NdHg(110) (Pm-3m) on a MgF2(110) (P4_2/mnm) substrate
functional: r2SCAN+rVV10
remark: this method failed a lab check: work of separation
separation work: 0.82 J/m2

In(110) (I4/mmm) on a Ti8C5(01-15) (R-3m) substrate
functional: r2SCAN+rVV10
separation work: 2.60 J/m2
smallest cross-interface atomic separation: 2.35 Å
contact potential across the interface: 0.285 eV

Fdd2 PtF4(100) on I4/mmm SnF4(001)
functional: r2SCAN+rVV10
separation work: 0.762 J/m2
smallest cross-interface atomic separation: 2.00 Å
interface dipole: -0.355 eV

CsAu(110) (Pm-3m) on a HgI2(001) (P4_2/nmc) substrate
functional: r2SCAN+rVV10
separation work: 0.266 J/m2
smallest cross-interface atomic separation: 3.37 Å
interface dipole: -0.783 eV

Pnma IrSi(010) on I-42d ZnGeAs2(101)
functional: r2SCAN+rVV10
remark: this method failed a lab check: work of separation
separation work: 1.67 J/m2

HfB2(0001) (P6/mmm) on a Pd(111) (Fm-3m) substrate
functional: r2SCAN+rVV10
separation work: 5.79 J/m2
smallest cross-interface atomic separation: 2.50 Å
contact potential across the interface: -0.530 eV

CdS(10-10) (P6_3mc) on a Ba2SnO4(001) (I4/mmm) substrate
functional: r2SCAN+rVV10
separation work: 0.681 J/m2
smallest cross-interface atomic separation: 2.20 Å
interface dipole: 2.61 eV

Imm2 Cu2SnTe3(101) on Fm-3m ThN(111)
functional: r2SCAN+rVV10
separation work: 2.15 J/m2
smallest cross-interface atomic separation: 2.91 Å
contact potential across the interface: 0.63 eV

Pt(111) (Fm-3m) on an AgTaF6(102) (P4_2/mcm) substrate
functional: r2SCAN+rVV10
remark: this method failed a lab check: work of separation
separation work: 0.76 J/m2

F-43m ZnS(111)A on P-3m1 Er2O2Se(0001)
functional: r2SCAN+rVV10
separation work: 1.26 J/m2
smallest cross-interface atomic separation: 2.05 Å
interface dipole: 0.502 eV

Fm-3m Pb(111) on Fm-3m SnF3(111)
functional: r2SCAN+rVV10
remark: this method failed a lab check: work of separation
separation work: 0.318 J/m2

CuPd(110)/YF3(010) interface
functional: r2SCAN+rVV10
remark: this method failed a lab check: a work of adhesion's change between two substrates
ideal work of separation (W_sep): 0.47 J/m2
work of adhesion (lesser of the work of separation and twice the metal surface energy): 0.47 J/m2
equilibrium wetting angle θeq: 139 deg